## indium aluminum tin fluoride InAlSnF6 (Cm, no. 8)
r²SCAN+rVV10 results
shear modulus: 10.5 GPa
Young's modulus E: 27.9 GPa
negative ratio of transverse to axial strain: 0.33
density ρ: 4.61 g/cm3
bulk modulus of elasticity: 21.9 GPa
universal elastic anisotropy (AU): 6.7

## copper gallium aluminum selenide CuGaAl4Se8 (P-42m, no. 111)
r²SCAN results
shear modulus: 26.8 GPa
Young's modulus E: 67.2 GPa
negative ratio of transverse to axial strain: 0.25
density ρ: 4.34 g/cm3
bulk modulus of elasticity: 45.2 GPa
universal elastic anisotropy (AU): 0.93

## calcium tin nitride CaSn2N2 (R-3m, no. 166)
r²SCAN+rVV10 results
shear modulus: 26 GPa
Young's modulus E: 65 GPa

## MoGe2 (molybdenum digermanide) (P6222, no. 180)
r²SCAN results
shear modulus: 117 GPa
Young's modulus E: 288 GPa

## Mg3FeO6 (P1)
r²SCAN results
shear modulus: 52 GPa
Young's modulus E: 139 GPa

## Ba2NCl (R-3m, no. 166)
r²SCAN+rVV10 results
shear modulus: 21.2 GPa
Young's modulus E: 55.4 GPa
negative ratio of transverse to axial strain: 0.30
density ρ: 4.93 g/cm3
bulk modulus of elasticity: 47.0 GPa
universal elastic anisotropy (AU): 0.98

## magnesium scandium aluminum oxide MgScAlO4 (R3m, no. 160)
r²SCAN results
shear modulus: 81 GPa
Young's modulus E: 211 GPa

## calcium tantalum molybdenum oxide Ca2TaMoO6 (C2/m, no. 12)
r²SCAN+U results
shear modulus: 80.0 GPa
Young's modulus E: 208 GPa
negative ratio of transverse to axial strain: 0.30
density ρ: 6.07 g/cm3
bulk modulus of elasticity: 175 GPa
universal elastic anisotropy (AU): 0.76

## tantalum iron boride TaFe2B4 (Immm, no. 71)
r²SCAN results
shear modulus: 203 GPa
Young's modulus E: 480 GPa
negative ratio of transverse to axial strain: 0.18
density ρ: 9.23 g/cm3
bulk modulus of elasticity: 252 GPa
universal elastic anisotropy (AU): 0.08

## zirconium titanium oxide ZrTi2O6 (P1, no. 1)
r²SCAN results
shear modulus: 68 GPa
Young's modulus E: 180 GPa

## intermetallic LaZnIn (P63/mmc, no. 194)
r²SCAN results
shear modulus: 23.3 GPa
Young's modulus E: 61.5 GPa
negative ratio of transverse to axial strain: 0.32
density ρ: 6.99 g/cm3
bulk modulus of elasticity: 57.7 GPa
universal elastic anisotropy (AU): 1.4

## Re8OsIr (Amm2)
r²SCAN results
shear modulus: 207 GPa
Young's modulus E: 529 GPa

## intermetallic Ni2PdZn8 (C2/m, no. 12)
r²SCAN results
shear modulus: 47.2 GPa
Young's modulus E: 127 GPa
negative ratio of transverse to axial strain: 0.34
density ρ: 8.66 g/cm3
bulk modulus of elasticity: 131 GPa
universal elastic anisotropy (AU): 2.4

## MgZnTe2 (I-42d)
r²SCAN+rVV10 results
shear modulus: 17.7 GPa
Young's modulus E: 46.9 GPa
negative ratio of transverse to axial strain: 0.33
density ρ: 4.66 g/cm3
bulk modulus of elasticity: 44.8 GPa
universal elastic anisotropy (AU): 0.78

## RhSiTe (P21/c)
r²SCAN results
shear modulus: 79.0 GPa
Young's modulus E: 196 GPa
negative ratio of transverse to axial strain: 0.24
density ρ: 7.43 g/cm3
bulk modulus of elasticity: 124 GPa
universal elastic anisotropy (AU): 0.47

## intermetallic Sc3Ru2In3 (P-62m, no. 189)
r²SCAN results
shear modulus: 42.2 GPa
Young's modulus E: 111 GPa
negative ratio of transverse to axial strain: 0.32
density ρ: 7.18 g/cm3
bulk modulus of elasticity: 99.8 GPa
universal elastic anisotropy (AU): 0.04

## intermetallic In5Sn4Bi (P4/mmm, no. 123)
r²SCAN results
shear modulus: 6.5 GPa
Young's modulus E: 18.6 GPa
negative ratio of transverse to axial strain: 0.43
density ρ: 7.65 g/cm3
bulk modulus of elasticity: 46.4 GPa
universal elastic anisotropy (AU): 3.1

## UBC (uranium borocarbide) (Cmcm, no. 63)
r²SCAN results
shear modulus: 142 GPa
Young's modulus E: 340 GPa

## intermetallic Hf4MnZn3 (P4/mmm, no. 123)
r²SCAN results
shear modulus: 66.0 GPa
Young's modulus E: 170 GPa
negative ratio of transverse to axial strain: 0.29
density ρ: 11.7 g/cm3
bulk modulus of elasticity: 135 GPa
universal elastic anisotropy (AU): 0.58

## intermetallic SrRhAl4 (Pmma, no. 51)
r²SCAN results
shear modulus: 46.4 GPa
Young's modulus E: 113 GPa
negative ratio of transverse to axial strain: 0.22
density ρ: 4.18 g/cm3
bulk modulus of elasticity: 63.1 GPa
universal elastic anisotropy (AU): 0.80

## intermetallic Tl3Pb4Bi (Pmna, no. 53)
r²SCAN+rVV10 results
shear modulus: 9 GPa
Young's modulus E: 25 GPa

## intermetallic Sr2CuAu4Al3 (P-4m2, no. 115)
r²SCAN results
shear modulus: 18.9 GPa
Young's modulus E: 52.8 GPa
negative ratio of transverse to axial strain: 0.39
density ρ: 8.74 g/cm3
bulk modulus of elasticity: 81.6 GPa
universal elastic anisotropy (AU): 1.0

## Pd3PtAl4 (R3)
r²SCAN results
shear modulus: 78.2 GPa
Young's modulus E: 204 GPa
negative ratio of transverse to axial strain: 0.31
density ρ: 8.96 g/cm3
bulk modulus of elasticity: 176 GPa
universal elastic anisotropy (AU): 0.02

## Sc6SiP2Te3 (C2/m, no. 12)
r²SCAN results
shear modulus: 53.6 GPa
Young's modulus E: 131 GPa
negative ratio of transverse to axial strain: 0.23
density ρ: 4.61 g/cm3
bulk modulus of elasticity: 80.0 GPa
universal elastic anisotropy (AU): 0.37

## titanium rhodium germanide Ti5Rh6Ge (P2/m, no. 10)
r²SCAN results
shear modulus: 80.4 GPa
Young's modulus E: 214 GPa
negative ratio of transverse to axial strain: 0.33
density ρ: 8.86 g/cm3
bulk modulus of elasticity: 208 GPa
universal elastic anisotropy (AU): 0.31

## SnGe7 (P-43m)
r²SCAN results
shear modulus: 48 GPa
Young's modulus E: 115 GPa

## intermetallic Ca8Ag2Au (C2/m, no. 12)
r²SCAN results
shear modulus: 8.0 GPa
Young's modulus E: 21.6 GPa
negative ratio of transverse to axial strain: 0.35
density ρ: 3.23 g/cm3
bulk modulus of elasticity: 23.6 GPa
universal elastic anisotropy (AU): 4.1

## CH3O4PZn (R-3, no. 148)
r²SCAN+rVV10 results
shear modulus: 28.7 GPa
Young's modulus E: 69.9 GPa
negative ratio of transverse to axial strain: 0.22
density ρ: 3.13 g/cm3
bulk modulus of elasticity: 41.4 GPa
universal elastic anisotropy (AU): 0.27

## LiMg2Fe3O4(BO3)2 (Pbam, no. 55)
r²SCAN+U results
shear modulus: 69 GPa
Young's modulus E: 181 GPa

## intermetallic LaIr4Zn (P-6m2, no. 187)
r²SCAN results
shear modulus: 87.1 GPa
Young's modulus E: 230 GPa
negative ratio of transverse to axial strain: 0.32
density ρ: 15.3 g/cm3
bulk modulus of elasticity: 211 GPa
universal elastic anisotropy (AU): 0.20

## intermetallic DyMgIn (P-62m, no. 189)
r²SCAN results
shear modulus: 44.8 GPa
Young's modulus E: 107 GPa
negative ratio of transverse to axial strain: 0.20
density ρ: 6.63 g/cm3
bulk modulus of elasticity: 59.1 GPa
universal elastic anisotropy (AU): 0.25

## Ca2YSe3 (P-3m1)
r²SCAN+rVV10 results
shear modulus: 42.1 GPa
Young's modulus E: 103 GPa
negative ratio of transverse to axial strain: 0.23
density ρ: 4.53 g/cm3
bulk modulus of elasticity: 63.8 GPa
universal elastic anisotropy (AU): 0.86